formula & theory & remark & result \\
\hline
amorphous Si75Al25 oxynitride with 47% N & r2SCAN+rVV10 & a learned potential made the glass & average Born dynamical charge of aluminum 2.74 e; average Born dynamical charge of nitrogen -2.23 e; average Born dynamical charge of oxygen -1.90 e; average Born dynamical charge of silicon 3.23 e \\
Ge$_{25}$Sb$_{18}$Se$_{57}$ glass (at.%) & r2SCAN+rVV10 & a learned potential made the glass & average Born dynamical charge of germanium 2.26 e; average Born dynamical charge of antimony 2.61 e; average Born dynamical charge of selenium -1.78 e \\
(Al$_{2}$O$_{3}$)$_{0.73}$(Nb$_{2}$O$_{5}$)$_{0.27}$ glass & r2SCAN+rVV10 & a learned potential made the glass & average Born dynamical charge of aluminum 3.00 e; average Born dynamical charge of niobium 5.20 e; average Born dynamical charge of oxygen -2.04 e \\
O$_{66.67}$Al$_{16.67}$P$_{16.67}$ glass & r2SCAN+rVV10 & a learned potential made the glass & average Born dynamical charge of aluminum 2.83 e; average Born dynamical charge of oxygen -1.58 e; average Born dynamical charge of phosphorus 3.48 e \\
(HfO$_{2}$)$_{0.52}$(SrO)$_{0.19}$(SiO$_{2}$)$_{0.18}$(ZrO$_{2}$)$_{0.11}$ glass & r2SCAN+rVV10 & a learned potential made the glass & average Born dynamical charge of hafnium 4.66 e; average Born dynamical charge of oxygen -2.24 e; average Born dynamical charge of silicon 3.33 e; average Born dynamical charge of strontium 2.60 e; average Born dynamical charge of zirconium 4.83 e \\
(Al$_{2}$O$_{3}$)$_{0.535}$(P$_{2}$O$_{5}$)$_{0.219}$(SiO$_{2}$)$_{0.246}$ glass & r2SCAN+rVV10 & a learned potential made the glass & average Born dynamical charge of aluminum 2.79 e; average Born dynamical charge of oxygen -1.66 e; average Born dynamical charge of phosphorus 3.53 e; average Born dynamical charge of silicon 3.15 e \\